DFT results

crystal & symmetry & system & method & result & experiment \\
\hline
SrAu$_{6}$Ge$_{2}$ & #123 & - & DFT-r2SCAN & states at the Fermi level 0.28 per eV per atom & - \\
P3221 SiO2(01-11) on Cmcm CsCuO(100) & - & - & r2SCAN+rVV10 & shortest distance across 1.61 Å & - \\
Sr$_{2}$OTe & #63 & - & r2SCAN+rVV10 & mean electron effective mass 0.40 m_e & - \\
Si & - & on the r2SCAN structure & PBE0 & computed least direct gap 3.96 eV & smallest direct gap 3.37 eV (0 K, at Gamma point) \\